DFT results

- C10H12Se4 in P21/c: r²SCAN+rVV10 density of states effective mass for electrons 4.1 m_0, Nc at 300 K 2.1e+20 cm⁻³, energy of the next conduction band above the lowest one 0.00 eV, hole effective mass mp* 4.5 m_0, effective hole mass for density of states calculations 6.6 m_0, effective DOS Nv (T = 300 K) 4.3e+20 cm⁻³